Calculated properties

crystal; space group; theory; result
ZnInGe3; Cm; r²SCAN; conventional cell volume (Z = 2) 208.0 Å³
Ni6SiTe2; I4mm; PBE; "unit cell volume 265.2 Å³; number of formula units Z 2; volume per atom 14.74 Å³"
LaZnAl; P63mc; r²SCAN; cell volume (6 atoms) 143.5 Å³
ordered Sn0.75Ge0.25O2; I-42m; rigid-ion Morse (force field); unit cell volume (24 atoms) 269.6 Å³
B6Sb; R-3m; MACE-MPA-0 (machine-learned potential); unit cell volume (hexagonal axes, Z = 6) 445.2 Å³
rock-salt ScN; Fm-3m; PET-OMat-S (machine-learned potential); volume of the conventional unit cell (8 atoms) 92.23 Å³
wurtzite InSb; -; HSE06; "unit cell volume 140.2 Å³; number of atoms in the cell 4"
Sc2O2Se; P-3m1; LC-ωPBE; unit-cell volume (5 atoms) 70.93 Å³
WCo2SiGe; Cmcm; PBEsol; "conventional cell volume 252.3 Å³; number of atoms in the cell 20; volume per atom 12.62 Å³"
zinc-blende BP; F-43m; revPBE; cell volume (Z = 4) 96.55 Å³
Ir2YSi4; Pnma; r²SCAN; "cell volume V (Z = 4) 438.5 Å³; volume per atom 15.66 Å³"
AgPd2Co; R-3m; r²SCAN; "cell volume V (hexagonal axes) 175.8 Å³; number of atoms in the cell 12; volume per atom 14.65 Å³"
FeNi; Pm-3m; PBEsol; volume of the conventional unit cell (Z = 1) 22.13 Å³
MgCdGeSiO6; R3; PBEsol; "conventional cell volume (hexagonal axes) 303.1 Å³; number of atoms in the cell 30"
VCoO4; Cmmm; LDA; "volume of the unit cell 105.0 Å³; number of formula units Z 2"
MgHg2Se2Te; Immm; WC; "conventional cell volume 286.1 Å³; number of atoms in the cell 12"
ZrTe2; P6_3mc; LDA; cell volume (6 atoms) 168.6 Å³
Sb4Se3; R-3m; optB86b-vdW; "cell volume (hexagonal axes, 21 atoms) 593.0 Å³; volume per atom 28.24 Å³"
VPa2S6; P2_1/c; r2SCAN+rVV10; "unit cell volume 361.1 Å³; number of atoms in the cell 18"
InAuNi; P3m1; revPBE; "cell volume (Z = 4) 210.2 Å³; volume per atom 17.52 Å³"
InB2NSb2; P3m1; PET-MAD-S 1.6 (machine-learned potential); volume of the unit cell (6 atoms) 105.5 Å³
PbAg2Te3; Immm; r2SCAN+rVV10; volume of the conventional unit cell (Z = 2) 325.6 Å³
Zn2SiO4; R-3; PBEsol; "unit-cell volume (hexagonal axes) 1569 Å³; number of atoms in the cell 126"
La2Sb2Te3; R-3m; LDA; "cell volume V (hexagonal axes) 662.0 Å³; number of formula units Z 3; volume per atom 31.53 Å³"